Computed values

Formula & Space group & Functional & Result \\
\hline
Zr6RuZn5 & Cmmm & r2SCAN meta-GGA & plasma frequency 1.53 eV; rms Fermi velocity 2.77 ×10⁵ m/s; resistivity times mean free path 62.8 ×10⁻¹⁶ Ω m²; lowest plasma frequency 1.29 eV; highest plasma frequency 1.65 eV; resistivity times mean free path along best axis 53.8 ×10⁻¹⁶ Ω m² \\
orthorhombic intermetallic Y₄Mg₅Sn₆ & Cmc2₁, #36 & r2SCAN meta-GGA & plasma frequency 1.02 eV; rms Fermi velocity 3.30 ×10⁵ m/s; resistivity times mean free path 169 ×10⁻¹⁶ Ω m²; lowest plasma frequency 0.78 eV; highest plasma frequency 1.16 eV; resistivity times mean free path along best axis 135 ×10⁻¹⁶ Ω m² \\
cubic intermetallic PdBe₅ & F4̄3m, #216 & r2SCAN meta-GGA & plasma frequency 3.30 eV; rms Fermi velocity 4.90 ×10⁵ m/s; resistivity times mean free path 24.2 ×10⁻¹⁶ Ω m² \\
Ba2Ag3Al5 & Ibam & r2SCAN meta-GGA & plasma frequency 3.17 eV; rms Fermi velocity 4.46 ×10⁵ m/s; resistivity times mean free path 23.3 ×10⁻¹⁶ Ω m²; lowest plasma frequency 2.73 eV; highest plasma frequency 3.56 eV; resistivity times mean free path along best axis 18.1 ×10⁻¹⁶ Ω m² \\
Y7Pt3 & P63mc & r2SCAN meta-GGA & plasma frequency 1.26 eV; rms Fermi velocity 1.21 ×10⁵ m/s; resistivity times mean free path 40.5 ×10⁻¹⁶ Ω m²; lowest plasma frequency 1.25 eV; highest plasma frequency 1.26 eV; resistivity times mean free path along best axis 40.1 ×10⁻¹⁶ Ω m² \\
orthorhombic intermetallic Ti₄InBi & Cmmm, #65 & r2SCAN meta-GGA & plasma frequency 2.49 eV; rms Fermi velocity 2.38 ×10⁵ m/s; resistivity times mean free path 20.8 ×10⁻¹⁶ Ω m²; lowest plasma frequency 2.37 eV; highest plasma frequency 2.61 eV; resistivity times mean free path along best axis 19.2 ×10⁻¹⁶ Ω m² \\
Au5In & Cmmm & r2SCAN meta-GGA & plasma frequency 7.80 eV; rms Fermi velocity 12.1 ×10⁵ m/s; resistivity times mean free path 10.1 ×10⁻¹⁶ Ω m²; lowest plasma frequency 7.40 eV; highest plasma frequency 8.12 eV; resistivity times mean free path along best axis 9.18 ×10⁻¹⁶ Ω m² \\
K4AgU3S8 & R-3m & r2SCAN+rVV10 & plasma frequency 1.28 eV; rms Fermi velocity 2.55 ×10⁵ m/s; resistivity times mean free path 78.9 ×10⁻¹⁶ Ω m²; lowest plasma frequency 0.10 eV; highest plasma frequency 1.57 eV; resistivity times mean free path along best axis 52.7 ×10⁻¹⁶ Ω m² \\
hexagonal strontium palladium platinum boride SrPdPt₃B & P6/mmm, #191 & r2SCAN meta-GGA & plasma frequency 3.93 eV; rms Fermi velocity 5.02 ×10⁵ m/s; resistivity times mean free path 17.7 ×10⁻¹⁶ Ω m²; lowest plasma frequency 3.86 eV; highest plasma frequency 4.08 eV; resistivity times mean free path along best axis 17.2 ×10⁻¹⁶ Ω m² \\
MgTiAu4 & P4/mmm & r2SCAN meta-GGA & plasma frequency 3.70 eV; rms Fermi velocity 4.78 ×10⁵ m/s; resistivity times mean free path 18.2 ×10⁻¹⁶ Ω m²; lowest plasma frequency 3.44 eV; highest plasma frequency 3.82 eV; resistivity times mean free path along best axis 17.7 ×10⁻¹⁶ Ω m² \\
Pt8Zn2Si & C2/m & r2SCAN meta-GGA & plasma frequency 4.21 eV; rms Fermi velocity 4.36 ×10⁵ m/s; resistivity times mean free path 13.1 ×10⁻¹⁶ Ω m²; lowest plasma frequency 3.53 eV; highest plasma frequency 4.57 eV; resistivity times mean free path along best axis 11.1 ×10⁻¹⁶ Ω m² \\
tetragonal intermetallic Rh₁₂Ir₃Pt & P4/mmm, #123 & r2SCAN meta-GGA & plasma frequency 7.41 eV; rms Fermi velocity 5.01 ×10⁵ m/s; resistivity times mean free path 4.79 ×10⁻¹⁶ Ω m²; lowest plasma frequency 6.85 eV; highest plasma frequency 7.68 eV; resistivity times mean free path along best axis 4.49 ×10⁻¹⁶ Ω m² \\
trigonal Y₃P₂Se & P3̄m1, #164 & r2SCAN meta-GGA & plasma frequency 3.77 eV; rms Fermi velocity 7.80 ×10⁵ m/s; resistivity times mean free path 27.3 ×10⁻¹⁶ Ω m²; lowest plasma frequency 2.58 eV; highest plasma frequency 4.24 eV; resistivity times mean free path along best axis 21.7 ×10⁻¹⁶ Ω m² \\
Y3Ga2Si3 & Cmcm & r2SCAN meta-GGA & plasma frequency 2.64 eV; rms Fermi velocity 3.83 ×10⁵ m/s; resistivity times mean free path 29.2 ×10⁻¹⁶ Ω m²; lowest plasma frequency 2.41 eV; highest plasma frequency 3.00 eV; resistivity times mean free path along best axis 22.8 ×10⁻¹⁶ Ω m² \\
cubic intermetallic Sm₃Rh₄Sn₁₃ & Pm3̄n, #223 & r2SCAN meta-GGA & plasma frequency 1.96 eV; rms Fermi velocity 3.39 ×10⁵ m/s; resistivity times mean free path 46.4 ×10⁻¹⁶ Ω m² \\
monoclinic silver bismuth sulfide Ag₅BiS₅ & C2/m, #12 & r2SCAN meta-GGA & plasma frequency 3.20 eV; rms Fermi velocity 4.64 ×10⁵ m/s; resistivity times mean free path 23.5 ×10⁻¹⁶ Ω m²; lowest plasma frequency 2.23 eV; highest plasma frequency 4.08 eV; resistivity times mean free path along best axis 14.3 ×10⁻¹⁶ Ω m² \\
La4C2Se & R-3m & r2SCAN+rVV10 & plasma frequency 2.60 eV; rms Fermi velocity 3.58 ×10⁵ m/s; resistivity times mean free path 27.5 ×10⁻¹⁶ Ω m²; lowest plasma frequency 1.52 eV; highest plasma frequency 3.00 eV; resistivity times mean free path along best axis 21.2 ×10⁻¹⁶ Ω m² \\
tetragonal intermetallic Sc₄PtIn₃ & P4/mmm, #123 & r2SCAN meta-GGA & plasma frequency 3.75 eV; rms Fermi velocity 4.27 ×10⁵ m/s; resistivity times mean free path 16.8 ×10⁻¹⁶ Ω m²; lowest plasma frequency 2.48 eV; highest plasma frequency 4.25 eV; resistivity times mean free path along best axis 13.7 ×10⁻¹⁶ Ω m² \\
orthorhombic hafnium zinc carbide Hf₆ZnC₄ & Cmcm, #63 & r2SCAN meta-GGA & plasma frequency 3.00 eV; rms Fermi velocity 4.24 ×10⁵ m/s; resistivity times mean free path 24.5 ×10⁻¹⁶ Ω m²; lowest plasma frequency 2.04 eV; highest plasma frequency 3.86 eV; resistivity times mean free path along best axis 15.2 ×10⁻¹⁶ Ω m² \\
orthorhombic intermetallic Mg₆NiIn₃ & Pnnm, #58 & r2SCAN meta-GGA & plasma frequency 4.74 eV; rms Fermi velocity 7.20 ×10⁵ m/s; resistivity times mean free path 16.7 ×10⁻¹⁶ Ω m²; lowest plasma frequency 4.16 eV; highest plasma frequency 5.55 eV; resistivity times mean free path along best axis 12.4 ×10⁻¹⁶ Ω m² \\
Y3Zr4 & P63/m & r2SCAN meta-GGA & plasma frequency 2.01 eV; rms Fermi velocity 1.65 ×10⁵ m/s; resistivity times mean free path 22.5 ×10⁻¹⁶ Ω m²; lowest plasma frequency 1.95 eV; highest plasma frequency 2.04 eV; resistivity times mean free path along best axis 22.1 ×10⁻¹⁶ Ω m² \\
monoclinic hafnium tin selenide HfSnSe₄ & C2/m, #12 & r2SCAN+rVV10 & plasma frequency 0.73 eV; rms Fermi velocity 2.09 ×10⁵ m/s; resistivity times mean free path 210 ×10⁻¹⁶ Ω m²; lowest plasma frequency 0.55 eV; highest plasma frequency 0.84 eV; resistivity times mean free path along best axis 181 ×10⁻¹⁶ Ω m² \\
rhombohedral intermetallic Ta₂Be₁₇ & R3̄m, #166 & r2SCAN meta-GGA & plasma frequency 4.38 eV; rms Fermi velocity 5.92 ×10⁵ m/s; resistivity times mean free path 15.9 ×10⁻¹⁶ Ω m²; lowest plasma frequency 4.27 eV; highest plasma frequency 4.61 eV; resistivity times mean free path along best axis 14.5 ×10⁻¹⁶ Ω m² \\
Mg6AuGa5 & Cmmm & r2SCAN meta-GGA & plasma frequency 8.82 eV; rms Fermi velocity 13.7 ×10⁵ m/s; resistivity times mean free path 8.99 ×10⁻¹⁶ Ω m²; lowest plasma frequency 8.69 eV; highest plasma frequency 8.90 eV; resistivity times mean free path along best axis 8.82 ×10⁻¹⁶ Ω m² \\
monoclinic intermetallic FePt₃Al & C2/c, #15 & r2SCAN meta-GGA & plasma frequency 4.79 eV; rms Fermi velocity 5.46 ×10⁵ m/s; resistivity times mean free path 14.0 ×10⁻¹⁶ Ω m²; lowest plasma frequency 4.20 eV; highest plasma frequency 5.42 eV; resistivity times mean free path along best axis 10.9 ×10⁻¹⁶ Ω m² \\
Y2Pd12Ga7 & P-3 & r2SCAN meta-GGA & plasma frequency 3.36 eV; rms Fermi velocity 4.06 ×10⁵ m/s; resistivity times mean free path 20.3 ×10⁻¹⁶ Ω m²; lowest plasma frequency 3.32 eV; highest plasma frequency 3.42 eV; resistivity times mean free path along best axis 18.9 ×10⁻¹⁶ Ω m² \\
tetragonal ruthenium chromium germanide Ru₂CrGe & P4/mmm, #123 & r2SCAN meta-GGA & plasma frequency 2.20 eV; rms Fermi velocity 2.98 ×10⁵ m/s; resistivity times mean free path 33.8 ×10⁻¹⁶ Ω m²; lowest plasma frequency 1.67 eV; highest plasma frequency 2.43 eV; resistivity times mean free path along best axis 29.5 ×10⁻¹⁶ Ω m² \\
monoclinic intermetallic Sr₃Mg₂Bi₄ & C2/m, #12 & r2SCAN+rVV10 & plasma frequency 2.35 eV; rms Fermi velocity 3.37 ×10⁵ m/s; resistivity times mean free path 33.1 ×10⁻¹⁶ Ω m²; lowest plasma frequency 0.95 eV; highest plasma frequency 2.89 eV; resistivity times mean free path along best axis 21.6 ×10⁻¹⁶ Ω m² \\
CaBe2Ge2-type SmNi₂As₂ & - & r2SCAN meta-GGA & plasma frequency 3.95 eV; rms Fermi velocity 5.43 ×10⁵ m/s; resistivity times mean free path 18.0 ×10⁻¹⁶ Ω m²; lowest plasma frequency 3.18 eV; highest plasma frequency 4.29 eV; resistivity times mean free path along best axis 14.9 ×10⁻¹⁶ Ω m² \\
Ir2AuZn4 & Cmmm & r2SCAN meta-GGA & plasma frequency 5.05 eV; rms Fermi velocity 7.73 ×10⁵ m/s; resistivity times mean free path 15.4 ×10⁻¹⁶ Ω m²; lowest plasma frequency 3.24 eV; highest plasma frequency 6.30 eV; resistivity times mean free path along best axis 10.9 ×10⁻¹⁶ Ω m² \\
tetragonal erbium copper germanide ErCu₂Ge₂ & I4/mmm, #139 & r2SCAN meta-GGA & plasma frequency 4.72 eV; rms Fermi velocity 8.35 ×10⁵ m/s; resistivity times mean free path 19.2 ×10⁻¹⁶ Ω m²; lowest plasma frequency 4.25 eV; highest plasma frequency 4.94 eV; resistivity times mean free path along best axis 18.9 ×10⁻¹⁶ Ω m² \\
tetragonal intermetallic La₂YPd₉ & P4/mmm, #123 & r2SCAN meta-GGA & plasma frequency 3.97 eV; rms Fermi velocity 6.72 ×10⁵ m/s; resistivity times mean free path 21.9 ×10⁻¹⁶ Ω m²; lowest plasma frequency 3.32 eV; highest plasma frequency 4.25 eV; resistivity times mean free path along best axis 19.0 ×10⁻¹⁶ Ω m² \\